Simulation summary

formula  space group  case  functional  remark  result
Ga1 Li1 Mg1 S4 Sr1  I-4  -  HSE  -  calculated electronic band gap 4.35 eV
dibarium silicide (Ba₂Si)  Pnma  (001) facet, 5.0 Å thick layer  WC  doubtful: it includes the strain energy of another functional's geometry  E_surf 0.35 J m-2